Simulation summary

monoclinic Fe$_{3}$Ge$_{2}$O$_{8}$ (P2$_{1}$/c)
functional: r²SCAN+U
rms displacement at 298 K (Fe, a): 0.072 Å
rms displacement at 298 K (Fe, b): 0.070 Å
rms displacement at 298 K (Fe, c): 0.070 Å
rms displacement at 298 K (Ge, a): 0.062 Å
rms displacement at 298 K (Ge, b): 0.061 Å
rms displacement at 298 K (Ge, c): 0.063 Å

BaY6Si3B6O24F2 (P3m1)
functional: r²SCAN
rms displacement at 298 K (B, c): 0.065 Å
rms displacement at 298 K (B, perpendicular to c): 0.066 Å
rms displacement at 298 K (O, c): 0.076 Å
rms displacement at 298 K (O, perpendicular to c): 0.077 Å
rms displacement at 298 K (F, c): 0.084 Å
rms displacement at 298 K (F, perpendicular to c): 0.093 Å

tetragonal Ba$_{2}$CuHgO$_{4}$ (P4/mmm)
functional: r²SCAN
rms displacement at 298 K (Ba, c): 0.085 Å
rms displacement at 298 K (Ba, perpendicular to c): 0.084 Å
rms displacement at 298 K (Cu, c): 0.094 Å
rms displacement at 298 K (Cu, perpendicular to c): 0.065 Å
rms displacement at 298 K (Hg, c): 0.101 Å
rms displacement at 298 K (Hg, perpendicular to c): 0.120 Å

hexagonal K$_{3}$GdSi$_{2}$O$_{7}$ (P6$_{3}$/mcm)
functional: r²SCAN
rms displacement at 298 K (K, c): 0.140 Å
rms displacement at 298 K (K, perpendicular to c): 0.125 Å
rms displacement at 298 K (Gd, c): 0.071 Å
rms displacement at 298 K (Gd, perpendicular to c): 0.068 Å
rms displacement at 298 K (Si, c): 0.070 Å
rms displacement at 298 K (Si, perpendicular to c): 0.074 Å

tetragonal AgCu$_{2}$PS$_{4}$ (I$\bar{4}$2m)
functional: r²SCAN
rms displacement at 298 K (Ag, c): 0.158 Å
rms displacement at 298 K (Ag, perpendicular to c): 0.158 Å
rms displacement at 298 K (Cu, c): 0.134 Å
rms displacement at 298 K (Cu, perpendicular to c): 0.132 Å
rms displacement at 298 K (P, c): 0.085 Å
rms displacement at 298 K (P, perpendicular to c): 0.084 Å

orthorhombic CaCoSi$_{4}$O$_{10}$ (Ccce)
functional: r²SCAN+U
rms displacement at 298 K (Si, a): 0.076 Å
rms displacement at 298 K (Si, b): 0.075 Å
rms displacement at 298 K (Si, c): 0.088 Å
rms displacement at 298 K (O, a): 0.123 Å
rms displacement at 298 K (O, b): 0.121 Å
rms displacement at 298 K (O, c): 0.134 Å

hexagonal Ba$_{3}$Sr$_{3}$As$_{4}$P$_{2}$ (P$\bar{6}$2m)
functional: r²SCAN+rVV10
rms displacement at 298 K (P, c): 0.097 Å
rms displacement at 298 K (P, perpendicular to c): 0.109 Å

hexagonal YCuAl (P$\bar{6}$2m)
functional: r²SCAN
rms displacement at 298 K (Y, c): 0.088 Å
rms displacement at 298 K (Y, perpendicular to c): 0.080 Å
rms displacement at 298 K (Cu, c): 0.089 Å
rms displacement at 298 K (Cu, perpendicular to c): 0.094 Å
rms displacement at 298 K (Al, c): 0.086 Å
rms displacement at 298 K (Al, perpendicular to c): 0.086 Å

orthorhombic Mg$_{3}$MnN$_{4}$ (Pmn2$_{1}$)
functional: r²SCAN
rms displacement at 298 K (N, a): 0.078 Å
rms displacement at 298 K (N, b): 0.077 Å
rms displacement at 298 K (N, c): 0.083 Å

orthorhombic Gd$_{2}$IrO$_{6}$ (P2$_{1}$2$_{1}$2$_{1}$)
functional: r²SCAN
rms displacement at 298 K (Gd, a): 0.070 Å
rms displacement at 298 K (Gd, b): 0.069 Å
rms displacement at 298 K (Gd, c): 0.070 Å
rms displacement at 298 K (Ir, a): 0.057 Å
rms displacement at 298 K (Ir, b): 0.059 Å
rms displacement at 298 K (Ir, c): 0.060 Å

tetragonal Ca$_{4}$BiPO (I4mm)
functional: r²SCAN
rms displacement at 298 K (O, c): 0.104 Å
rms displacement at 298 K (O, perpendicular to c): 0.079 Å

monoclinic Ba$_{2}$GeSe$_{2}$S$_{2}$ (P2$_{1}$/m)
functional: r²SCAN+rVV10
rms displacement at 298 K (Se, a): 0.125 Å
rms displacement at 298 K (Se, b): 0.145 Å
rms displacement at 298 K (Se, c): 0.107 Å
rms displacement at 298 K (S, a): 0.121 Å
rms displacement at 298 K (S, b): 0.099 Å
rms displacement at 298 K (S, c): 0.122 Å